Calculated properties

With HSE06, we obtain for Al2CO (aluminum monoxycarbide) (space group R-3m) a calculated direct band gap of 1.76 eV.
With HSE06, we obtain for CoGeAsO6 (space group C2/c) a calculated direct band gap of 2.21 eV.
Calculations on KPd2(PO4)3 (space group R-3) with HSE06 yield a calculated direct band gap of 2.92 eV and a calculated Eg^SOC of 2.89 eV.
With HSEsol, we obtain for NaAlC (space group P4/nmm) a calculated direct band gap of 3.04 eV, a ρ of 2.64 g/cm^3 and an E_hull (compound itself excluded from the hull) of 234 meV atom⁻¹.
With HSE06, we obtain for Ba4BiFeO8 (space group Cmmm) a calculated direct band gap of 2.21 eV.
Calculations on PaCl4F (space group I4/m) with HSE06 yield a calculated direct band gap of 4.04 eV, a calculated Eg^SOC of 3.77 eV and a calculated Eg^dir (with SOC) of 3.88 eV.
With HSE06, we obtain for Mg4ZnSe5 (space group R3m) a calculated direct band gap of 3.01 eV and a calculated Eg^SOC of 2.87 eV.
Calculations on Tl2PtU3O12 (space group R-3m) with HSE06 yield a calculated direct band gap of 2.97 eV, a calculated Eg^SOC of 2.72 eV and a calculated Eg^dir (with SOC) of 2.72 eV.
Calculations on NaRuP2O7 (space group C2) with HSE06 yield a calculated direct band gap of 2.35 eV.
Calculations on Rb(H2SeO3)(HSeO3) (space group P2_12_12_1) (on the r2SCAN structure) with G0W0@PBE yield a calculated direct band gap of 6.97 eV. As measured, Rb(H2SeO3)(HSeO3) (P212121) has an optical gap of 4.84 eV (single crystal, 293 K, optical absorption edge).
With r2SCAN, we obtain for BaCaRu2O8 (space group R-3) a calculated direct band gap of 1.24 eV.
With HSE06, we obtain for Rb3Dy2HoS6 (space group C2/m) (remark: 4f levels left out) a calculated direct band gap of 3.62 eV.
Calculations on CuSi2P3 (space group Cc) with HSE06 yield a calculated direct band gap of 0.98 eV and a ρ of 3.28 g/cm^3.
Calculations on KSb(SO4)2 (space group P21/c) with HSE06 yield a calculated direct band gap of 6.06 eV, a calculated Eg^SOC of 5.93 eV and a calculated Eg^dir (with SOC) of 5.99 eV.
Calculations on La2AlBN4 (space group I-4) with HSE06 yield a calculated direct band gap of 2.67 eV, a calculated Eg^SOC of 2.42 eV, a ρ of 6.26 g/cm^3 and an E_hull (compound itself excluded from the hull) of 456 meV atom⁻¹.
Calculations on Sn2Sb2Se5 (space group P-3m1) with HSE06 yield a calculated direct band gap of 0.56 eV.